First-principles data

1. Se₂Ta₃W [No. 99]: r²SCAN volume of the conventional unit cell 115.3 Å³, number of atoms in the cell 6, volume per atom 19.21 Å³
2. AgCsTe₃Th [No. 63]: r²SCAN+rVV10 volume of the conventional unit cell 883.2 Å³, number of formula units Z 4
3. Na4Ga3Ge3O12(BH4) [P-43n]: r²SCAN volume of the conventional unit cell (54 atoms) 753.3 Å³
4. Sr2Co2GaGe [P4mm]: SevenNet-l3i5 (machine-learned potential) volume of the conventional unit cell 141.5 Å³, number of formula units Z 1
5. C₁₄H₃₀Cl₂N₄O₈ [No. 1]: rVV10 volume of the conventional unit cell (Z = 1) 479.0 Å³
6. Al₃As₂P [No. 186]: PET-OMAD-S+D3(BJ) (machine-learned potential) volume of the conventional unit cell 257.3 Å³, number of formula units Z 2, volume per atom 21.44 Å³
7. GeSnSTe [P4/mmm]: r²SCAN+SOC volume of the conventional unit cell 103.5 Å³, number of formula units Z 1
8. Zr3ZnO [Cmcm]: vdW-DF3-opt2 volume of the conventional unit cell (20 atoms) 333.8 Å³
9. AlBP₂ [No. 115]: LDA volume of the conventional unit cell (4 atoms) 61.56 Å³, volume per atom 15.39 Å³
10. AgAl₂Cu [No. 25]: MACE-MPA-0 (machine-learned potential) volume of the conventional unit cell 60.37 Å³, number of atoms in the cell 4
11. Eu₂O₂Te [No. 139]: r²SCAN volume of the conventional unit cell 211.7 Å³, number of atoms in the cell 10
12. alpha-Ta: SCAN volume of the conventional unit cell 35.12 Å³, number of atoms in the cell 2, volume per atom 17.56 Å³
13. CdO₈Rh₄Zn [No. 216]: PBE volume of the conventional unit cell 673.1 Å³, number of atoms in the cell 56
14. Li₂NbO₆Ta [No. 148]: SevenNet-0 (machine-learned potential) volume of the conventional unit cell (hexagonal axes) 330.0 Å³, number of formula units Z 3
15. O₁₄Pu₃Rb₂Te₂ [No. 2]: r²SCAN volume of the conventional unit cell (Z = 1) 375.9 Å³, volume per atom 17.90 Å³
16. BaBi₃Pd [No. 31]: r²SCAN+rVV10 volume of the conventional unit cell (10 atoms) 306.8 Å³
17. Al₄AsP₂Sb [No. 8]: PBE volume of the conventional unit cell (16 atoms) 378.4 Å³
18. moganite (O₂Si) [No. 15]: non-SCC DFTB (tight binding) volume of the conventional unit cell 451.8 Å³, number of formula units Z 12
19. Al₅As₄Ga₃N₄ [No. 160]: PET-MAD-S 1.6 (machine-learned potential) volume of the conventional unit cell (hexagonal axes) 771.1 Å³, number of atoms in the cell 48, volume per atom 16.06 Å³
20. CsSrFe4As4 [P4/mmm]: r²SCAN+rVV10 volume of the conventional unit cell 216.0 Å³, number of formula units Z 1, volume per atom 21.60 Å³
21. Cl₆K₂Mo [No. 225]: PBE volume of the conventional unit cell 1015 Å³, number of formula units Z 4
22. AlNbZn₂ [No. 123]: PBEsol volume of the conventional unit cell (Z = 1) 59.17 Å³, volume per atom 14.79 Å³
23. TlCuSnS3 [Cmcm]: r²SCAN volume of the conventional unit cell (24 atoms) 530.4 Å³, volume per atom 22.10 Å³
24. Al₆Co₂NiRh₂Ru [No. 25]: PBEsol volume of the conventional unit cell (Z = 1) 148.1 Å³
25. AgRbSe [No. 129]: SG4 volume of the conventional unit cell (6 atoms) 163.1 Å³, volume per atom 27.19 Å³
26. Au3Pt [I4/mmm]: HSE06 volume of the conventional unit cell 135.3 Å³, number of atoms in the cell 8, volume per atom 16.91 Å³
27. half-Heusler TiPtGe [F-43m]: r²SCAN+rVV10 volume of the conventional unit cell (12 atoms) 208.6 Å³, volume per atom 17.38 Å³
28. NaMo2S4 [C2/m]: PBEsol volume of the conventional unit cell (Z = 2) 262.6 Å³
29. antiperovskite Sc3BIn [Pm-3m]: MS2 volume of the conventional unit cell 102.8 Å³, number of atoms in the cell 5
30. O₈SnV₃ [No. 1]: r²SCAN+U volume of the conventional unit cell (Z = 1) 124.2 Å³
31. SrSmThAl6H [P3m1]: r²SCAN volume of the conventional unit cell (Z = 1) 221.3 Å³, volume per atom 22.13 Å³
32. B₂LuRh₃ [No. 191]: r²SCAN volume of the conventional unit cell 77.34 Å³, number of atoms in the cell 6, volume per atom 12.89 Å³